PBEsol+DMFT predicts that Sc5RhAu4 in P4/mmm, No. 123 (lattice parameters set to Sc5RhPd4 values) has a Sommerfeld parameter γ of 17.44 mJ/(mol K²).
PBEsol+DMFT gives La2Rh3Pt in R-3m, No. 166 a Sommerfeld parameter γ of 9.678 mJ/(mol K²).
r²SCAN+rVV10 gives NiMnFeS3 in P21/m a heat capacity Cv at 50 K of 30.6 J/(mol K), a heat capacity Cv at 100 K of 76.8 J/(mol K), a heat capacity Cv at 200 K of 121.8 J/(mol K), a heat capacity Cv at 298 K of 135.6 J/(mol K), a heat capacity Cv at 600 K of 145.8 J/(mol K) and a heat capacity Cv at 1000 K of 148.2 J/(mol K).
PET-MAD, harmonic, on a structure that the potential relaxed and DFT didn't gives TiCoNi2Sb4 in P3m1 an ω_upper/ω_lower of the lowest phonon gap (MLIP, 1 if none) of 1, a zero-point vibrational energy (ZPVE) from a machine-learning interatomic potential of 30.3 meV atom⁻¹ and a vibrational entropy at 298 K by a learned potential of 276.0 J/(mol K).